According to r²SCAN, calcium indium oxide (CaIn2O4) (Pnma) (temperature: 300) has a lattice contribution to the c-axis thermal conductivity at 300 K from Boltzmann transport theory at the r2SCAN level of 2.44 W/m-K. According to r2SCAN+rVV10, Mg3ZnSe4 (Pmn21) (temperature: 300) has a lattice contribution to the c-axis thermal conductivity at 300 K from Boltzmann transport theory at the r2SCAN level of 12.29 W/m-K. According to r²SCAN, Cu2WO4 (P-1) has a lattice contribution to the c-axis thermal conductivity at 300 K from Boltzmann transport theory at the r2SCAN level of 1.22 W/m-K. At the r²SCAN level, ErWB4 (Pbam) (temperature: 300) shows a lattice contribution to the c-axis thermal conductivity at 300 K from Boltzmann transport theory at the r2SCAN level of 41.47 W/m-K. At the r²SCAN level, ordered KAs0.5P0.5 (P2_12_12_1) (temperature: 300) shows a lattice contribution to the c-axis thermal conductivity at 300 K from Boltzmann transport theory at the r2SCAN level of 0.80 W/m-K. According to r²SCAN, LaY3O6 (Ia-3) (temperature: 300) has a lattice contribution to the c-axis thermal conductivity at 300 K from Boltzmann transport theory at the r2SCAN level of 6.96 W/m-K. At the r²SCAN level, BaCaMgWN4 (P2_1/c) (temperature: 300) shows a lattice contribution to the c-axis thermal conductivity at 300 K from Boltzmann transport theory at the r2SCAN level of 2.90 W/m-K. At the r²SCAN level, Na3CuO2 (Ibam) (temperature: 300) shows a lattice contribution to the c-axis thermal conductivity at 300 K from Boltzmann transport theory at the r2SCAN level of 3.71 W/m-K.